Simulation summary

Pd2 Y1 Zn5 (space group Immm) was studied in r²SCAN, where its bare Drude plasma energy equals 5.57 eV, its smallest eigenvalue of the unscreened plasma frequency tensor equals 4.80 eV, its energy of the lowest-lying plasmon equals 11.49 eV, its −ε′/ε″ (633 nm) equals 1.7, its solar absorptivity of the opaque material equals 25 % and its daylight transmittance of a 10 nm film equals 36 %.
K1 Na2 Nb1 S4 (space group P-42_1c) was studied in r²SCAN+rVV10, where its magnetization M equals 0.00 Bohr magnetons per atom.
Within r²SCAN+rVV10, Ag3 Br2 Cl6 Re1 (space group C2/m) is found to have a magnetization M of 0.17 Bohr magnetons per atom.
Mg1 Na2 O12 Si5 (space group P2/c) was studied in r²SCAN, where its shear modulus G equals 81.3 GPa, its Young modulus equals 202 GPa, its Poisson's ratio σ equals 0.24, its volumetric mass density equals 3.29 g/cm3, its bulk modulus −V(∂P/∂V) equals 128 GPa and its elastic anisotropy index Aᵁ equals 0.27.